Computed values

With r2SCAN, we obtain for monoclinic Na3KCs2I6 in No. 8 a unit cell volume of 1027 Å³ and a number of formula units Z of 2.
Calculations on cubic GaPtGe in No. 216 with HSE06 yield a unit cell volume of 212.4 Å³ and a number of formula units Z of 4.